{"formula": "cubic barium difluoride", "case": "Ba-site Sr (SrBa), growth conditions most conducive to defect formation", "xc": "r2SCAN with HSE06 band edges", "formation energy with Fermi level at valence band top (charge +1) [eV]": -2.02, "formation energy with Fermi level at valence band top (charge 0) [eV]": 0.00, "formation energy with Fermi level at valence band top (charge -1) [eV]": 8.43, "formation energy with Fermi level at valence band top (charge -3) [eV]": 26.25}
{"formula": "monoclinic germanium(II) sulfide", "sg": "P21/m", "case": "S-site F (FS), growth conditions most conducive to defect formation", "xc": "r2SCAN+rVV10 with HSE06 band edges", "remark": "The perfect crystal gains by a distortion that a defect or a carrier set off in another calculation, so it is probably unstable at 0 K, and these numbers are for the undistorted form", "formation energy with Fermi level at valence band top (charge +1) [eV]": 0.84, "formation energy with Fermi level at valence band top (charge 0) [eV]": 1.28, "formation energy with Fermi level at valence band top (charge -1) [eV]": 1.49, "formation energy with Fermi level at valence band top (charge -2) [eV]": 2.19, "formation energy with Fermi level at valence band top (charge -3) [eV]": 3.01}
{"formula": "hexagonal As1 B1 Ba3 O3", "sg": "P63/mmc", "case": "O monovacancy (VO), growth conditions most conducive to defect formation", "xc": "r2SCAN with HSE06 band edges", "remark": "further charges may be stable", "formation energy with Fermi level at valence band top (charge +2) [eV]": 0.19, "formation energy with Fermi level at valence band top (charge +1) [eV]": 0.34, "formation energy with Fermi level at valence band top (charge 0) [eV]": 1.17}
{"formula": "γ-magnesium orthogermanate", "case": "Mg-site Li (LiMg), growth conditions most conducive to defect formation", "xc": "r2SCAN with HSE06 band edges", "remark": "further charges may be stable", "formation energy with Fermi level at valence band top (charge 0) [eV]": 1.69, "formation energy with Fermi level at valence band top (charge -1) [eV]": 3.33}
{"formula": "Ag5(PO4)Se", "sg": "P4/nmm, no. 129", "case": "substitutional Sm impurity at the Ag site, site 2c at 0.25 0.25 0.03, in the growth that favours it most", "xc": "r2SCAN with HSE06 band edges", "remark": "further charges may be stable", "formation energy with Fermi level at valence band top (charge +2) [eV]": 1.90, "formation energy with Fermi level at valence band top (charge +1) [eV]": 3.16, "formation energy with Fermi level at valence band top (charge 0) [eV]": 4.49}
{"formula": "monoclinic N3 Nb1 Sr2", "sg": "C2/c", "case": "N-site S (SN), 8f position, fractional coordinates 0.17, 0.34, 0.37, synthesis conditions most favouring the defect", "xc": "r2SCAN with HSE06 band edges", "formation energy with Fermi level at valence band top (charge 0) [eV]": 2.22, "formation energy with Fermi level at valence band top (charge -1) [eV]": 5.04}
{"formula": "orthorhombic Bi2 Mg1 O5", "sg": "Pbca", "case": "O-site Cl (ClO), 8c site (0.19, 0.55, 0.48), in equilibrium with the host's decomposition products", "xc": "r2SCAN with HSE06 band edges", "formation energy with Fermi level at valence band top (charge +1) [eV]": 0.84}
{"formula": "monoclinic Br1 Ga1 Po1", "sg": "P21/c", "case": "Ga-site Nd (NdGa), growth conditions most conducive to defect formation", "xc": "r2SCAN+rVV10 with HSE06 band edges", "formation energy with Fermi level at valence band top (charge +2) [eV]": 2.18, "formation energy with Fermi level at valence band top (charge +1) [eV]": 1.82, "formation energy with Fermi level at valence band top (charge 0) [eV]": 2.04}
{"formula": "tetragonal ordered PbZr0.5Ti0.5O3", "sg": "P4mm", "case": "O monovacancy (VO), Wyckoff position 1b at (0.5, 0.5, 0.41), most favourable chemical potential limit for the defect", "xc": "r2SCAN with HSE06 band edges", "remark": "further charges may be stable", "formation energy with Fermi level at valence band top (charge +2) [eV]": -2.96, "formation energy with Fermi level at valence band top (charge +1) [eV]": 0.04, "formation energy with Fermi level at valence band top (charge 0) [eV]": 3.05}
{"formula": "orthorhombic Al1 K2 Li1 P2", "sg": "Ibam", "case": "Al monovacancy (VAl), growth conditions most conducive to defect formation", "xc": "r2SCAN with HSE06 band edges", "remark": "further charges may be stable", "formation energy with Fermi level at valence band top (charge +2) [eV]": 1.33, "formation energy with Fermi level at valence band top (charge +1) [eV]": 2.22, "formation energy with Fermi level at valence band top (charge -1) [eV]": 4.10, "formation energy with Fermi level at valence band top (charge -2) [eV]": 4.83, "formation energy with Fermi level at valence band top (charge -3) [eV]": 6.53}
{"formula": "PdSeO3", "sg": "C2/m", "case": "interstitial Li, in equilibrium with the phases into which the crystal would decompose", "xc": "r2SCAN+rVV10 with HSE06 band edges", "remark": "further charges may be stable", "formation energy with Fermi level at valence band top (charge +1) [eV]": 0.16}
{"formula": "rhombohedral ordered Mg0.5Cd0.5O", "sg": "R-3m", "case": "Cd interstitial (Cd_{i}), growth conditions most conducive to defect formation", "xc": "r2SCAN with HSE06 band edges", "remark": "further charges may be stable", "formation energy with Fermi level at valence band top (charge 0) [eV]": 7.51}
{"formula": "triclinic C21H14BrClN2", "sg": "P-1", "case": "Cl-site S (SCl), assuming phase equilibrium with the bulk decomposition products", "xc": "r2SCAN+rVV10 with HSE06 band edges", "remark": "Its formation energy is below zero at every Fermi level, so either the crystal takes up this defect in bulk, or a competing phase that would limit it isn't listed", "formation energy with Fermi level at valence band top (charge +1) [eV]": 0.42, "formation energy with Fermi level at valence band top (charge 0) [eV]": -0.20, "formation energy with Fermi level at valence band top (charge -1) [eV]": 1.99}
{"formula": "tetragonal Mg2 N2 Zn1", "sg": "I4/mmm", "case": "N monovacancy (VN), assuming phase equilibrium with the bulk decomposition products", "xc": "r2SCAN with HSE06 band edges", "remark": "further charges may be stable", "formation energy with Fermi level at valence band top (charge +3) [eV]": -0.50, "formation energy with Fermi level at valence band top (charge +2) [eV]": -0.55, "formation energy with Fermi level at valence band top (charge +1) [eV]": -0.12, "formation energy with Fermi level at valence band top (charge 0) [eV]": 1.17}
{"formula": "tetragonal ordered Mg0.5Hg0.5SiP2", "sg": "I-4", "case": "Si-site Al (AlSi), Wyckoff position 2b at (0, 0, 0.5), most favourable chemical potential limit for the defect", "xc": "r2SCAN with HSE06 band edges", "formation energy with Fermi level at valence band top (charge 0) [eV]": 1.60, "formation energy with Fermi level at valence band top (charge -1) [eV]": 1.76}
{"formula": "corundum-type Mg4Nb2O9", "case": "Mg monovacancy (VMg), Wyckoff position 4d (1/3, 2/3, 0.02), most favorable growth conditions for the defect", "xc": "r2SCAN with HSE06 band edges", "formation energy with Fermi level at valence band top (charge +2) [eV]": 2.80, "formation energy with Fermi level at valence band top (charge +1) [eV]": 3.50, "formation energy with Fermi level at valence band top (charge -1) [eV]": 5.48, "formation energy with Fermi level at valence band top (charge -2) [eV]": 6.95}